Simulation summary

Formula & Symmetry & Theory & Volume per atom [Å3/atom] \\
\hline
TeSe & P6₃mc & r2SCAN & 45.5 \\